crystal & space group & system & functional & remark & mean electron mass [m_e] \\
\hline
Rb$_2$Tl$_3$PuO$_6$ & No. 12 & - & r2SCAN & - & 3.20 \\
cubic SrSnO3 & Pm-3m & +3% biaxial strain in the (111) plane & HSE03 & - & 0.21 \\
Al$_4$PAs$_2$Sb & No. 82 & - & LDA & doubtful & 0.28 \\
BaYAuTe$_2$Se & No. 63 & - & r²SCAN+rVV10 & - & 0.65 \\
Ag$_6$AsPO$_8$ & No. 146 & - & r2SCAN & - & 0.53 \\
C$_{17}$H$_{18}$FeO & No. 1 & - & r²SCAN+rVV10 & - & 20.00 \\
Al$_3$GaGeAs$_2$Se & No. 8 & - & PBEsol & - & 0.34 \\
LiMgInO$_3$ & No. 44 & - & PBEsol & - & 0.30 \\